{"formula": "Sc3NS2", "sg": "P-3m1", "xc": "DFT (r2SCAN)", "interband part of Im ε(ω) at a photon energy of 3 eV": 2.0, "interband part of Im ε(ω) at a photon energy of 5 eV": 6.9}